Computed values

formula, symmetry, case, functional, remark, result
ordered Hf0.5Zr1.5Sb, P-4m2, -, r2SCAN, -, elastic stiffness constant C11 143 GPa; elastic stiffness constant C12 116 GPa; elastic stiffness constant C13 83.1 GPa; elastic stiffness constant C33 205 GPa; elastic stiffness constant C44 18.3 GPa; elastic stiffness constant C66 96.6 GPa
Ga2 In1 Se4, P-42m, -, BEEF-vdW, -, formation energy from the elements -0.49 eV atom⁻¹
amorphous AlN, -, nickel atom occupying an aluminum site (NiAl), HSE06, this method failed its lab check in oxides; a learned potential made the glass, "std. dev. of the 0/-1 charge transition level (above VBM, over sites) 0.22 eV; std. dev. of the -1/-2 charge transition level (above VBM, over sites) 0.55 eV"
"In0.25Al0.4375Ga0.3125N/GaN interface, strained to ZnO (0001)", -, -, HSE06 + SOC, -, barrier height for electrons going from In0.25Al0.4375Ga0.3125N to GaN 0.157 eV